Computed values

We ran DFT (r2SCAN) on AgBa<sub>2</sub>CuF<sub>2</sub>Te<sub>2</sub> in P-4m2 and found that its Froehlich coupling parameter of the electron polaron is 1.77, its electron polaron binding energy is 39 meV, its electron polaron mass is 0.50 m0, its hole Fröhlich coupling constant is 3.11 and its h⁺ polaron binding energy is 71 meV. We ran DFT (r2SCAN) on In<sub>3</sub>Zn in Pnma and found that its Drude plasma energy ħΩ_p is 7.35 eV, its root-mean-square Fermi velocity is 11.0 ×10⁵ m/s, its ρλ is 10.6 ×10⁻¹⁶ Ω m², its smallest principal plasma frequency is 7.21 eV, its maximum plasma energy ħω_p is 7.59 eV and its ρ<sub>0λ</sub> along the best axis is 10.1 ×10⁻¹⁶ Ω m².